Simulation summary

r2SCAN+U predicts that nickelaustinite (CaNi(AsO4)(OH)) has a highest phonon frequency of 3534 cm-1, a highest longitudinal phonon frequency at gamma of 3534 cm-1, a mean phonon frequency of 530 cm-1, a Debye temperature of the mean phonon frequency of 1017 K, a widest phonon gap of 2504 cm-1 and a zero point energy of 98.6 meV/atom.